Simulation summary

At the MACE-MPA-0 (machine-learned potential) level, orthorhombic ordered CdSe0.75S0.25 [Amm2] shows a unit cell volume (16 atoms) of 490.0 Å³. According to r²SCANh, Ba31LaTi7BN32 [P1] has a unit cell volume (72 atoms) of 1517 Å³. At the DFT-r2SCAN level, Ca3YSi4 [Pmm2] shows a unit cell volume of 184.2 Å³ and a number of atoms in the cell of 8. At the DFT-HSE06 level, Ti7MnGe4 [C2/m] shows a unit cell volume of 368.4 Å³ and a number of formula units Z of 2. At the MACE-MPA-0+D3(BJ) (machine-learned potential) level, KNaSr2Br6 [R3] shows a unit cell volume (hexagonal axes) of 1072 Å³ and a number of formula units Z of 3. At the DFT-PBEsol level, monoclinic CrAu4 [C2/m] shows a unit cell volume of 164.6 Å³ and a number of formula units Z of 2. According to r²SCAN+rVV10, tetragonal ordered Mg0.25Hg0.5Cd0.25S [P-4m2] has a unit cell volume of 394.6 Å³, a number of atoms in the cell of 16 and a volume per atom of 24.66 Å³. At the r²SCAN+rVV10 level, monoclinic Li2MgZrO4 [P2/c] shows a unit cell volume of 159.4 Å³ and a number of formula units Z of 2. At the r²SCAN+rVV10 level, rhombohedral Li3Sn4Se8 [R-3m] shows a cell volume V (hexagonal axes, Z = 3) of 1038 Å³. According to HSEsol, monoclinic TlIn18Sb5S36 [Pm] has a conventional cell volume (Z = 1) of 1444 Å³. At the DFT-r2SCAN level, CaS [R3m] shows a unit cell volume (hexagonal axes) of 281.7 Å³ and a number of formula units Z of 6. At the DFT-r2SCAN level, monoclinic Sc4B3Bi [Cm] shows a unit-cell volume of 2664 Å³ and a number of formula units Z of 20. According to r²SCAN+rVV10, triclinic Cs2AgNbTe4 [P-1] has a cell volume V of 630.6 Å³, a number of formula units Z of 2 and a volume per atom of 39.41 Å³. According to DFT-r2SCAN, rhombohedral Rh36PtSn23 [R3] has a unit cell volume (hexagonal axes, 180 atoms) of 3193 Å³. At the DFT (LDA) level, monoclinic Hg8Se3STe4 [C2] shows a cell volume V of 973.4 Å³ and a number of formula units Z of 2. According to OFR2, Hf2PtH2 [I4/mmm] has a cell volume V of 122.9 Å³ and a number of atoms in the cell of 10. According to DFT-r2SCAN, rhombohedral ordered Mg0.25Cd0.5Zn0.25Te [R3m] has a cell volume (hexagonal axes, 48 atoms) of 1592 Å³ and a volume per atom of 33.18 Å³. At the PET-OMat-S+D3(BJ) (machine-learned potential) level, monoclinic IrTeBr [C2/m] shows a cell volume V of 289.9 Å³ and a number of formula units Z of 4. At the CHGNet 0.3.0 (machine-learned potential) level, orthorhombic AlIn2Sb3 [Imm2] (remark: doubtful: it relaxed to a cell whose proportions differ from the given one's by over 8%) shows a cell volume V of 1367 Å³ and a number of formula units Z of 8. At the DFT-PBE level, tetragonal MgCu2SiTe4 [I-4] shows a volume of the conventional unit cell (Z = 2) of 463.4 Å³. According to DFT-r2SCAN, Ba2AgIn3 [Cm] has a conventional cell volume of 380.9 Å³, a number of formula units Z of 2 and a volume per atom of 31.74 Å³. According to DFT-PBEsol, orthorhombic Re3Ag [Cmmm] has a conventional cell volume of 121.9 Å³ and a number of formula units Z of 2. According to MS1, Zn2RhCu [P4mm] has a unit cell volume (4 atoms) of 51.85 Å³ and a volume per atom of 12.96 Å³. According to TPSS, trigonal WMoN2 [P-3m1] has a volume of the unit cell of 40.64 Å³ and a number of formula units Z of 1.